Simulation summary

Within HSE06 hybrid DFT, O vacancy in weberite-type La3TaO7 (Cmcm) (site 16h at 0.12 0.32 0.53) (remark: By its imaginary polar vibration the perfect crystal would distort at 0 K, and these numbers are for the undistorted form) is found to have a (+2/+1) thermodynamic transition level above the valence band edge of 4.22 eV, a (+2/+1) thermodynamic transition level below the conduction band edge of 0.78 eV, a (-1/-2) thermodynamic transition level above the valence band edge of 4.97 eV and a (-1/-2) thermodynamic transition level below the conduction band edge of 0.03 eV.